Calculated properties

## orthorhombic CaAu$_{6}$In intermetallic in Amm2
r²SCAN results
Ca-site V$_{zz}$: -0.79 ×10²¹ V/m²
quadrupole asymmetry parameter for calcium: 0.10
abs(C$_{Q}$) for Ca: 0.776 MHz
highest pure quadrupole resonance frequency of calcium: 0.166 MHz
In-site V$_{zz}$: 6.90 ×10²¹ V/m²
quadrupole asymmetry parameter for indium: 0.78

## tetragonal barium zinc sulfide (BaZn$_{3}$S$_{4}$) in I$\bar{4}$2m
r²SCAN, of the electrons alone, at long wavelengths results
optical birefringence: 0.313
index of refraction: 2.456

## YFe3Si2 in P63/mmc
r²SCAN results
average Y Bader charge: 1.70 e
average Fe Bader charge: -0.15 e
average Si Bader charge: -0.63 e

## monoclinic aluminum oxide (Al$_{2}$O$_{3}$) in C2/m
PBEsol results
theoretical E$_{g}$: 4.54 eV
observed: Al2O3 (phase not stated): band gap = 8.7 eV (approximate value)

## orthorhombic manganese ruthenium silicide (MnRuSi) in Pnma
r²SCAN results
ħω_p: 2.50 eV
√⟨v_F²⟩: 2.77 ×10⁵ m/s
bulk resistivity × electron mean free path: 23.8 ×10⁻¹⁶ Ω m²
ω$_{p}$,min: 1.67 eV
ω$_{p}$,max: 2.93 eV
ρ$_{0λ}$ along the best axis: 18.5 ×10⁻¹⁶ Ω m²

## OsGe2 in C2/m, holes
r²SCAN with spin–orbit coupling results
remark: The undoped crystal's own electrons and holes change the coefficient by 10 μV/K or more up to 10²⁰ per cm³ at 300 K, up to 10²⁰ at 600 K and up to 10²¹ at 900 K, and the second set's often at heavier doping and lower temperature too. Those values hang on the overlap, and on giving electrons and holes the same relaxation time. HSE06 gives these bands a gap of 0.22 eV
thermopower at 300 K for a doping level of 1e+18 cm⁻³: 39 μV K⁻¹
thermopower at 300 K for a doping level of 1e+19 cm⁻³: 43 μV K⁻¹
thermopower at 300 K for a doping level of 1e+20 cm⁻³: 74 μV K⁻¹
thermopower at 300 K for a doping level of 1e+21 cm⁻³: 49 μV K⁻¹

## orthorhombic Fe$_{2}$Co$_{3}$PtNi$_{2}$ intermetallic in Pmm2
PBEsol results
bulk modulus: 234 GPa

## trigonal hafnium manganese sulfide (HfMn$_{2}$S$_{6}$) in P$\bar{3}$m1
r²SCAN+rVV10 results
remark: without LO-TO splitting
highest optical phonon frequency at Γ: 365 cm-1

## C13H16FN5O2S2 in P-1
r²SCAN+rVV10 results
average C Bader charge: 0.24 e
average H Bader charge: 0.11 e
average O Bader charge: -1.39 e
average N Bader charge: -1.03 e
average S Bader charge: 1.84 e
average F Bader charge: -0.69 e

## monoclinic rubidium cadmium zinc oxide (Rb$_{2}$CdZn$_{2}$O$_{4}$) in C2/m
r²SCAN shifted to the HSE06 gap results
refractive index n for 589 nm light polarised normal to (001): 1.89
n (E ∥ a, λ = 589 nm): 1.96
refractive index for 589 nm light polarised parallel to the b-axis: 1.98

## tetragonal Sr$_{2}$BaIn intermetallic in P4mm, fixed Sr$_{2}$BaAl cell
HSE06 results
lowest zone-centre optic mode frequency (negative when imaginary): 51.24 cm-1

## orthorhombic Ag$_{2}$Ga$_{10}$Sn intermetallic in Fmmm
r²SCAN results
unscreened Drude plasma energy: 6.84 eV
minimum Drude plasma frequency over polarization directions: 5.88 eV
lowest-energy plasmon: 13.21 eV
plasmonic quality factor −ε$_{1}$/ε$_{2}$ at 633 nm: 1.7
solar-weighted absorptance of an optically thick sample: 13 %
T$_{vis}$ of a 10 nm film: 11 %